## monoclinic TbMo2SbO9 (C2/c, no. 15), Mössbauer signal from 121Sb nuclei
DFT-r2SCAN results
δ(Sb) relative to InSb: -3.77 mm/s
signed quadrupole coupling constant (QCC) of Sb: 17.49 mm/s
V_zz at the Sb nucleus: -39.9 ×10²¹ V/m²
asymmetry parameter of the electric field gradient at Sb: 0.05

## Sc3MnRu2 (P4/mmm)
DFT-r2SCAN results
Sc–Ru nearest-neighbor distance: 2.71 Å
Sc–Mn nearest-neighbor distance: 2.96 Å

## rhombohedral K2HgZrI6 (R3, no. 146)
r2SCAN+rVV10 results
cell volume per atom: 43.4 Å3/atom

## hollandite BaRu6O12 (P4/n, no. 85)
DFT-r2SCAN results
density of states at the Fermi level: 0.30 per eV per atom

## LaSe2F (Cm)
DFT-HSE06 results
computed energy gap: 0.88 eV

## orthorhombic V3NbN4 (Pmm2, no. 25), lattice fixed to that of Ta3NbN4
AM05 results
density of states within about 0.2 eV of the Fermi energy: 0.180 states/eV per atom

## MnNi5Ge (P4/mmm)
DFT-r2SCAN results
ħω_p (intraband, unscreened): 4.81 eV
minimum unscreened ħω_p over polarizations: 4.68 eV
energy of the lowest-lying plasmon: 12.72 eV
negative of the ratio of the real to the imaginary part of the permittivity at 633 nm: 0.09
percentage of solar radiation absorbed by an opaque slab: 37 %
visible light transmittance of a 10 nm film: 17 %

## HP-clinoenstatite magnesium metasilicate
GW (G₀W₀@r2SCAN) results
computed lowest direct bandgap: 8.47 eV
renormalisation factor Z at the valence-band maximum: 0.81
quasiparticle renormalization factor Z at the CBM: 0.87
experimental value: MgSiO3 (enstatite, Pbca): band gap = 8.8 eV (300 K, normal-incidence specular reflectance)